Computed values

* trigonal BaIrRhO6 (barium iridium rhodium oxide) [No. 162]: PBEsol+DMFT γ 24.012 mJ/(mol K²)
* cubic VCr2 intermetallic [No. 227]: PBEsol+DMFT γ 14.784 mJ/(mol K²)
* tetragonal Ru2Cu7Al3 intermetallic [No. 119]: PBEsol+DMFT γ 21.73 mJ/(mol K²)
* hexagonal VCu2 intermetallic [No. 191]: PBEsol+DMFT γ 4.038 mJ/(mol K²)